Computed values

r2SCAN gives Ti6InGa (P-6m2) (on the lattice of Ti6InBi) a lowest q = 0 optical phonon frequency ν_opt (minus sign if imaginary) of 108.2 cm^-1.
r2SCAN predicts that TaNbMo₃ (C2/m, #12) has an optical dielectric constant (real part, 633 nm) of -3.8 and an imaginary part of the dielectric function at 633 nm of 27.
r²SCAN+D3(BJ) predicts that C₁₀H₁₂Br₂CuN₄O₂ (P-1, #2) (2 GPa) has a lowest q = 0 optical phonon frequency ν_opt (minus sign if imaginary) of 46.41 cm^-1.
r2SCAN gives YPd₂Al₅ (Immm, #71) an interband ε2 at 3 eV of 14 and an interband ε2 at 5 eV of 6.4.
HISS gives dihafnium selenide (Hf₂Se) (P6₃/mmc, #194) a lowest q = 0 optical phonon frequency ν_opt (minus sign if imaginary) of 77.20 cm^-1.
r2SCAN gives SrCaPdGa (Amm2) an occupation n_4d per Pd atom of 9.5, a centre of gravity of the occupied Pd 4d states with respect to the Fermi energy of -3.14 eV, an occupation n_4s per Ga atom of 1.6, a centre of gravity of the occupied Ga 4s states with respect to the Fermi energy of -6.14 eV, an occupation n_4p per Ga atom of 2.9 and a centre of gravity of the occupied Ga 4p states with respect to the Fermi energy of -1.79 eV.
r²SCAN with HSE06 band edges gives a missing H atom in barium nitride hydride (Ba₂NH) (R-3m, #166) a transition level ε(+/0) measured down from the CBM of 0.00 eV.
HSE06 predicts that an interstitial H atom next to a Sb substitutional in silicon (Si) has a binding energy Eb for EF at the VBM (energy cost of separating the pair) of -0.44 eV, a binding energy Eb for EF at midgap (energy cost of separating the pair) of 0.59 eV, a binding energy Eb for EF at the CBM (energy cost of separating the pair) of 1.04 eV and a binding energy Eb for neutral defects (energy cost of separating the pair) of 1.54 eV.
r²SCAN+SOC gives CaPtIn5 (P4/mmm) an E_f of -0.50 eV/atom.
r2SCAN predicts that the (103) surface plane of BiZr₂O₂ (I4/mmm, #139) has a surface energy γ of 0.94 J/m².
HSE06 predicts that XeF₃ (P2₁/c, #14) has a theoretical bandgap energy of 4.68 eV.
r2SCAN predicts that Zn₃Ga₂Cr₁₂Se₂₄ (I-4m2, #119) has an EFG Vzz (Ga) of -2.25 ×10²¹ V/m², an EFG asymmetry (Ga) of 0.84, a modulus of the gallium nuclear quadrupole coupling e²Qq/h of 9.29 MHz and a highest Ga NQR frequency of 5.16 MHz.
PBEsol predicts that Co₄Pt₅Zn (P4/mmm, #123) has a N(E) within ~0.2 eV of EF of 1.002 states/eV per atom, a spin polarization ratio near the Fermi energy of -61.85 % and a largest local magnetic moment (spin contribution) of 1.921 μB.
r²SCAN+D3(BJ) predicts that InSiS₃ (P-31m, #162) has an electron effective mass of 0.23 mₑ.
r2SCAN predicts that Y₆AsO₁₂ (R-3, #148) (remark: may be too low, without LO-TO splitting) has a highest phonon frequency ω_max of 656 cm^-1.
HSE06 gives Be2C (Fm-3m) a theoretical bandgap energy of 1.91 eV.